Simulation summary

According to r²SCAN, tetragonal KAuS2 in #127 has an optical dielectric constant calculated with r2SCAN of 5.90.
According to r²SCAN, tetragonal Rb2SeI2Cl4 in #87 has an optical dielectric constant calculated with r2SCAN of 4.53.